Crystal & Space group & Theory & Stiffness matrix element C$_{24}$ [GPa] & Stiffness matrix element C$_{25}$ [GPa] & Stiffness matrix element C$_{26}$ [GPa] & Stiffness matrix element C$_{34}$ [GPa] & Stiffness matrix element C$_{35}$ [GPa] & Stiffness matrix element C$_{36}$ [GPa] \\
\hline
triclinic Bi$_3$NbO$_7$ & P$\bar{1}$, triclinic & DFT (r2SCAN) & 5.9 & -6.2 & -10.4 & 28.3 & 3.9 & -13.7 \\